Ti4AuAsC2 (P-6m2, #187)
functional: LDA
cell volume: 103.2 Å³
number of formula units Z: 1

MnP-type iron arsenide
functional: PBE
cell volume V (Z = 4): 108.2 Å³